| Formula | Space group | System | Theory | Remark | Result |
|---|---|---|---|---|---|
| non-crystalline Al-O-N (42.9 at.% O and 14.3 at.% N, balance Al) | - | Eu_Al | HSE06 | this method missed its lab check in oxides; a learned potential made the glass | standard deviation over sites of the vertical charge transition level above the VBM, charge 0 to -1 0.52 eV; standard deviation over sites of the vertical charge transition level above the VBM, charge -1 to 0 0.46 eV |
| amorphous C45Si26H22N7 at 2.226 g/cm³ | - | - | r2SCAN+rVV10 | a learned potential made the glass | pressure in the simulation cell -0.9 GPa |
| rhombohedral HfNb(PO4)3 | R3c, no. 161 | - | r²SCAN | - | calculated electronic band gap 3.59 eV |
| YRh2 (111) (Fd-3m)/Au (111) (Fm-3m) | - | - | r2SCAN+rVV10 | - | W_sep 3.09 J/m2; minimum atom–atom distance between film and substrate 2.75 Å; work function difference (YRh2 minus Au) -1.86 eV |
| tetragonal La5MgCu4 | P4/mmm, no. 123 | - | r²SCAN | - | R(450 nm) 56 %; R(550 nm) 52 %; R(633 nm) 56 %; R(650 nm) 56 % |
| Sr2Mg12Sn7 | P-3 | - | r²SCAN | - | electric field gradient Vzz at Sr -2.43 ×10²¹ V/m²; Sr quadrupolar asymmetry parameter ηQ 0.00; magnitude of CQ(Sr) 18.0 MHz; Sr NQR frequency ν_NQR (highest line) 2.99 MHz |
| Mg2CrWO6 | P1 | - | r2SCAN+U shifted to the HSE06 gap | - | calculated absorption onset energy minus bandgap 0.10 eV; energy at which direct absorption first reaches 10 per micrometre 2.94 eV; absorption coefficient at 589 nm from direct transitions 6.6 per μm; ideal PCE at 0.5 μm absorber thickness (direct transitions only) 29.8 % |
| BaYAgSeS2 | Cmcm | - | r2SCAN+rVV10 | - | calculated electronic band gap 1.80 eV |
| orthorhombic CdPd2(PO4)2 | Fddd, no. 70 | - | r²SCAN | - | formation energy per atom -1.70 eV atom⁻¹ |
| P4/mmm FePt(001) on C2/m As2Te3(201) | - | - | r2SCAN+rVV10 with HSE06 band edges | this method failed a lab check: a barrier's change between two metals on one substrate | Ec − EF at the interface 0.275 eV; EF − Ev at the interface 0.390 eV |
| monoclinic lanthanum orthoniobate | - | Cl_O, 8f position, fractional coordinates 0.24, 0.47, 0.18, synthesis conditions most favouring the defect | r2SCAN with HSE06 band edges | further charges may be stable | formation energy at the VBM for charge state 0 2.07 eV; formation energy at the VBM for charge state -1 7.70 eV |
| Cu2ZnSnS2Se2 | C2 | - | r²SCAN | - | atomic volume 21.4 Å³/atom |